Calculated properties

crystal & symmetry & functional & remark & total magnetic moment [μB per formula unit] \\
\hline
TiCoNi2Ge2 & P4mm & DFT-HSE06 & another spin order may be lower & 3.38 \\
YBiTe3 & R3m & HSE06+D3 & - & 0.00 \\
SrCaScReO$_{6}$ & F$\bar{4}$3m & LAK & - & 0.00 \\
Mo$_{9}$Si$_{7}$ & I$\bar{4}$2m & DFT-r2SCAN & - & 0.00 \\
Li$_{4}$CaAs$_{2}$ & P6$_{3}$/mmc & DFT-r2SCAN & - & 0.00 \\
FeRuCo8Cu6 & Fmmm & DFT-PBEsol & another spin order may be lower & 16.57 \\
FeCoNi & C2/m & DFT-r2SCAN & another spin order may be lower & 5.02 \\
MgOsO$_{3}$ & R$\bar{3}$ & DFT-r2SCAN & another spin order may be lower & 0.99 \\